Calculated properties

Formula & Space group & Case & experiment & Functional & Remark & Surface energy [J/m²] \\
\hline
cubic HgF2 & Fm-3m & (110)-oriented surface & - & r2SCAN meta-GGA & - & 0.40 \\
Au3HfTe4 & P-43m & (211) surface & - & r2SCAN meta-GGA & - & 0.41 \\
anatase-type ZrO2 & - & (102)-oriented surface & ZrO2 (monoclinic, P21/c): mean surface energy 2.9 J/m² (surface enthalpy, hydrated surface, averaged over facets, calorimetry on nanoparticles) & r2SCAN meta-GGA & - & 1.22 \\
triclinic W2CuDyO8 & P-1 & (100)-oriented surface, terminated by a half layer of CuO2 over O & - & r2SCAN meta-GGA & - & 0.62 \\
trigonal In2La3Ge & P-3m1 & (10-10)-oriented surface, 14.0 Å thick layer & - & r2SCAN meta-GGA & - & 0.89 \\
orthorhombic Ce2NCl3 & Ibam & (110)-oriented surface, terminated by a half layer of Cl over Cl & - & r2SCAN+U & - & 0.36 \\
orthorhombic PrGeSi & Imma & (015)-oriented surface & - & r2SCAN meta-GGA & - & 0.56 \\
hexagonal BiSnIn & P6_3/mmc & (0001)-oriented surface & - & r2SCAN+rVV10 & - & 0.53 \\
hexagonal Zr5Ge3N & P6_3/mcm & (0001)-oriented surface, terminated by a half layer of Zr2N over Zr3Ge3 & - & r2SCAN meta-GGA & - & 1.88 \\
rhombohedral MoCo3N4 & R3m & (11-26)-oriented surface & - & r2SCAN meta-GGA & perhaps lowered by a distortion & 1.88 \\
tetragonal CaBa & P4/nmm & (100)-oriented surface, 11.7 Å thick layer & - & r2SCAN+SOC & doubtful: it includes the strain energy of another functional's geometry & 0.42 \\
chalcopyrite InAgSe2 & I-42d & (110)-oriented surface, 8.6 Å thick layer & - & DFT-LDA & doubtful: it includes the strain energy of another functional's geometry & 0.43 \\
MgB2C2 & Cmce & (001) surface & - & r2SCAN meta-GGA & - & 1.65 \\
orthorhombic ZnCaBaP2 & Cmc2_1 & (100)-oriented surface, 6.3 Å thick layer & - & HSE06 hybrid DFT & - & 0.91 \\
monoclinic TiAl10Ba3O20 & C2/m & (100)-oriented surface & - & r2SCAN meta-GGA & - & 1.30 \\
orthorhombic Zn3Ni2Sc3 & Cmcm & (010)-oriented surface, without spin polarization & - & r2SCAN meta-GGA & - & 1.17 \\